Calculated properties

We ran r²SCAN on orthorhombic GdIrGe2 [Immm] (remark: the magnetic order is undecided) and found that its largest atomic magnetic moment is 7.09 μB, its saturation magnetization is 0.00 T, its modulus of the electron spin polarization P(EF) is 0.00 % and its E(lowest non-FM order) − E(FM) is -7 meV per magnetic atom.
We ran r²SCAN on Ti3CoC4 [Cmmm] and found that its largest atomic magnetic moment is 0.39 μB, its saturation magnetization is 0.00 T, its modulus of the electron spin polarization P(EF) is 0.00 % and its E(lowest non-FM order) − E(FM) is -9 meV per magnetic atom.
We ran r2SCAN+U on Na2NpO4 [Pbca] and found that its largest atomic magnetic moment is 0.94 μB, its saturation magnetization is 0.00 T and its E(lowest non-FM order) − E(FM) is -9 meV per magnetic atom.
We ran r2SCAN+rVV10 on monoclinic MnGeF8 [C2/m] and found that its largest atomic magnetic moment is 2.30 μB, its saturation magnetization is 0.00 T and its E(lowest non-FM order) − E(FM) is -1.1 meV per magnetic atom.
When monoclinic Ca12Fe3InAl4Zr8Si4O48 [C2] is calculated with r2SCAN+U (remark: the magnetic order is undecided), the largest atomic magnetic moment is 3.79 μB, the saturation magnetization is 0.06 T and the E(lowest non-FM order) − E(FM) is -6 meV per magnetic atom.
We ran r2SCAN+U+rVV10 on Ni2ZrRuCl12 [P312] (remark: the magnetic order is undecided) and found that its largest atomic magnetic moment is 1.67 μB, its saturation magnetization is 0.06 T and its E(lowest non-FM order) − E(FM) is -11 meV per magnetic atom.
When tetragonal La2Cu2MgO6 [I4/mmm] is calculated with r2SCAN+U, the largest atomic magnetic moment is 0.58 μB, the saturation magnetization is 0.00 T and the E(lowest non-FM order) − E(FM) is -188 meV per magnetic atom.
We ran PBEsol on tetragonal NiPd5Tl2H [P4/mmm] and found that its largest atomic magnetic moment is 0.38 μB, its saturation magnetization is 0.04 T, its modulus of the electron spin polarization P(EF) is 55 % and its E(lowest non-FM order) − E(FM) is 4 meV per magnetic atom.
When B1 gadolinium arsenide is calculated with r²SCAN (remark: the magnetic order is undecided), the largest atomic magnetic moment is 7.03 μB, the saturation magnetization is 0.00 T, the modulus of the electron spin polarization P(EF) is 0.00 % and the E(lowest non-FM order) − E(FM) is -4.3 meV per magnetic atom.
We ran r²SCAN on Cu6InO8 [Fm-3m] and found that its largest atomic magnetic moment is 0.54 μB, its saturation magnetization is 0.05 T, its modulus of the electron spin polarization P(EF) is 5 % and its E(lowest non-FM order) − E(FM) is -44 meV per magnetic atom.
When orthorhombic CuRu2O6 [Pbcn] is calculated with r2SCAN+U, the largest atomic magnetic moment is 1.15 μB and the saturation magnetization is 0.00 T.
When hexagonal Sc6GaSi2 [P-62m] is calculated with r²SCAN, the largest atomic magnetic moment is 0.52 μB, the saturation magnetization is 0.31 T, the modulus of the electron spin polarization P(EF) is 94 % and the E(lowest non-FM order) − E(FM) is 39 meV per magnetic atom.
When trigonal ZnRu2O6 [P321] is calculated with r²SCAN, the largest atomic magnetic moment is 1.15 μB, the saturation magnetization is 0.00 T, the modulus of the electron spin polarization P(EF) is 4 % and the E(lowest non-FM order) − E(FM) is -165 meV per magnetic atom.
When tetragonal Cu4MnTe4 [I-42m] is calculated with r²SCAN, the largest atomic magnetic moment is 4.03 μB, the saturation magnetization is 0.20 T, the modulus of the electron spin polarization P(EF) is 30 % and the E(lowest non-FM order) − E(FM) is 32 meV per magnetic atom.
We ran r²SCAN on TiFe14Al [Cmmm] and found that its largest atomic magnetic moment is 2.82 μB, its saturation magnetization is 2.05 T and its modulus of the electron spin polarization P(EF) is 28 %.
We ran r²SCAN on monoclinic UFeZn2 [P21/m] and found that its largest atomic magnetic moment is 1.06 μB, its saturation magnetization is 0.00 T and its modulus of the electron spin polarization P(EF) is 0.00 %.
When rhombohedral Rb3Pd4F12 [R-3m] is calculated with r²SCAN, the largest atomic magnetic moment is 1.16 μB, the saturation magnetization is 0.02 T and the modulus of the electron spin polarization P(EF) is 55 %.
When Cu8Cd4Sn3TaTe8Se8 [Imm2] is calculated with r2SCAN+rVV10, the largest atomic magnetic moment is 0.46 μB, the saturation magnetization is 0.00 T and the E(lowest non-FM order) − E(FM) is -19 meV per magnetic atom.
We ran r²SCAN on tetragonal Ca2CuN2 [I4/mmm] (remark: the magnetic order is undecided) and found that its largest atomic magnetic moment is 0.27 μB, its saturation magnetization is 0.15 T, its modulus of the electron spin polarization P(EF) is 80 % and its E(lowest non-FM order) − E(FM) is 1 meV per magnetic atom.
When CoAuTe4 [P2/m] is calculated with r2SCAN+rVV10 (remark: the magnetic order is undecided), the largest atomic magnetic moment is 0.19 μB, the saturation magnetization is 0.01 T, the modulus of the electron spin polarization P(EF) is 42 % and the E(lowest non-FM order) − E(FM) is 0.5 meV per magnetic atom.
When monoclinic Bi2IrO7 [Pc] is calculated with r2SCAN+rVV10 (remark: the magnetic order is undecided), the largest atomic magnetic moment is 0.79 μB, the saturation magnetization is 0.05 T and the modulus of the electron spin polarization P(EF) is 17 %.
We ran r2SCAN+U+rVV10 on hexagonal NiZrSnO6 [P6322] and found that its largest atomic magnetic moment is 1.46 μB and its saturation magnetization is 0.00 T.
When tetragonal VRhGa2 [P4/nmm] is calculated with r²SCAN, the largest atomic magnetic moment is 1.12 μB, the saturation magnetization is 0.00 T, the modulus of the electron spin polarization P(EF) is 0.00 % and the E(lowest non-FM order) − E(FM) is -11 meV per magnetic atom.
When FeSi-type chromium monogermanide is calculated with PBEsol, the largest atomic magnetic moment is 0.70 μB, the saturation magnetization is 0.33 T, the modulus of the electron spin polarization P(EF) is 28 % and the E(lowest non-FM order) − E(FM) is 5 meV per magnetic atom.
We ran r2SCAN+U on rhombohedral Bi4FeGa3O12 [R3c] (remark: the magnetic order is undecided) and found that its largest atomic magnetic moment is 3.95 μB, its saturation magnetization is 0.00 T and its E(lowest non-FM order) − E(FM) is 0.0 meV per magnetic atom.
We ran r²SCAN on cubic Ti8C [Fm-3m] and found that its largest atomic magnetic moment is 0.74 μB, its saturation magnetization is 0.00 T, its modulus of the electron spin polarization P(EF) is 0.00 % and its E(lowest non-FM order) − E(FM) is -14 meV per magnetic atom.
When Fe2(S2)(SO4)2·22H2O [P-1] is calculated with HSE06+D3 (remark: the magnetic order is undecided), the largest atomic magnetic moment is 3.89 μB and the saturation magnetization is 0.00 T.
We ran r2SCAN+U on tetragonal Sr3Cr2O6 [I4/mmm] (remark: the magnetic order is undecided) and found that its largest atomic magnetic moment is 2.30 μB, its saturation magnetization is 0.00 T and its E(lowest non-FM order) − E(FM) is -1 meV per magnetic atom.
We ran HSE06 on rhombohedral NiSi(BO3)2 [R-3] (remark: the magnetic order is undecided) and found that its largest atomic magnetic moment is 1.75 μB, its saturation magnetization is 0.29 T and its E(lowest non-FM order) − E(FM) is 0.0 meV per magnetic atom.
We ran r²SCAN on cubic Y11Ni60C6 [Im-3m] and found that its largest atomic magnetic moment is 0.45 μB, its saturation magnetization is 0.13 T, its modulus of the electron spin polarization P(EF) is 28 % and its E(lowest non-FM order) − E(FM) is 9 meV per magnetic atom.
We ran r²SCAN on monoclinic SrFe2Ge2 [C2/m] and found that its largest atomic magnetic moment is 2.77 μB, its saturation magnetization is 0.00 T, its modulus of the electron spin polarization P(EF) is 0.00 % and its E(lowest non-FM order) − E(FM) is -56.3 meV per magnetic atom.
When cubic Cu2CoO4 [Fd-3m] is calculated with HSEsol, the largest atomic magnetic moment is 2.32 μB, the saturation magnetization is 0.17 T and the E(lowest non-FM order) − E(FM) is -88 meV per magnetic atom.